Simulation summary

crystal	space group	case	method	E_f(defect) at EF = (EV + EC)/2 for the most favorable chemical potentials [eV]
Cu2BeGeSe4	I-4	H in an interstitial position	the study of a defect (r²SCAN+rVV10, against HSE06's band edges)	1.95